Computed values

ordered WSe1.5Te0.5 in P2/m by DFT-LDA -> cell volume V (12 atoms) 251.8 Å³
I3N2RbSi2 in Pmmn by DFT (PBEsol) -> cell volume V 388.8 Å³, number of formula units Z 2
InSc2AlN4 (indium scandium aluminum nitride) in P2/m by DFT (PBEsol) -> cell volume V 87.77 Å³, number of formula units Z 1
LaMnGa intermetallic in P4/nmm by DFT (r2SCAN) -> volume of the unit cell 141.5 Å³, number of formula units Z 2, volume per atom 23.59 Å³
ordered Fe2Ga2Si0.5Ge0.5 in C2/m by hybrid DFT (HSE06) (remark: not the ground state) -> cell volume V (20 atoms) 304.5 Å³
RaTiO3 (radium titanium oxide) in Pm-3m by DFT (r2SCAN) -> unit cell volume 66.45 Å³, number of atoms in the cell 5
UNi2Ge2 (uranium nickel germanide) in I4/mmm by DFT (r2SCAN) -> volume of the unit cell (Z = 2) 161.4 Å³, volume per atom 16.14 Å³
Y2Ni3Al4Si6 in I4/mmm by DFT (PBE) -> volume of the conventional unit cell (Z = 2) 482.1 Å³
yttrium disilicide in I4/mmm by DFT (PBEsol) -> unit cell volume 125.0 Å³, number of formula units Z 2
NaTlSe2 (sodium thallium selenide) in R-3m by DFT (PBEsol) -> cell volume V (hexagonal axes, Z = 3) 300.1 Å³, volume per atom 25.01 Å³
lead hafnate in R3c by r²SCAN+rVV10 -> conventional cell volume (hexagonal axes) 420.5 Å³, number of formula units Z 6
Y8Se3 (yttrium selenide) in R-3m by DFT (r2SCAN) -> unit cell volume (hexagonal axes, 33 atoms) 966.1 Å³
RbPbI3 in R-3c by r²SCAN+SOC -> volume of the unit cell (hexagonal axes, 30 atoms) 1441 Å³
LaYC4 (lanthanum yttrium carbide) in Cmmm by HISS+SOC -> unit cell volume 185.8 Å³, number of atoms in the cell 12
defect chalcopyrite zinc aluminum telluride by r²SCAN+rVV10 -> unit cell volume 425.7 Å³, number of atoms in the cell 14
In2PSb in P3m1 by DFT (r2SCAN) -> unit-cell volume (4 atoms) 121.2 Å³
AuBSi in P63/mmc by MACE-MPA-0 (machine-learned potential) (remark: doubtful: it relaxed to a cell whose proportions differ from the given one's by over 8%) -> conventional cell volume (6 atoms) 83.95 Å³
AlBP2 in P-4m2 by DFT (PBEsol) -> unit cell volume 62.77 Å³, number of atoms in the cell 4
LiW2O6 (lithium tungsten oxide) in Fm-3m by PET-OMAD-S (machine-learned potential) -> volume of the conventional unit cell (Z = 4) 450.5 Å³, volume per atom 12.51 Å³
Cd6S3Se2Te in P3m1 by Stillinger-Weber (force field) -> cell volume 325.7 Å³, number of atoms in the cell 12, volume per atom 27.14 Å³
Sr2IrCoO6 (strontium iridium cobalt oxide) in P-1 by PBE+U -> cell volume V 253.8 Å³, number of formula units Z 2, volume per atom 12.69 Å³
CMo2Si in P-6m2 by PET-OMAD-S (machine-learned potential) -> conventional cell volume 48.90 Å³, number of formula units Z 1
As4GeZn2 in Pnma by DFT (r2SCAN) -> cell volume (Z = 4) 607.6 Å³, volume per atom 21.70 Å³
MnCu intermetallic in P4/mmm by MS-PBEl -> cell volume (2 atoms) 25.58 Å³, volume per atom 12.79 Å³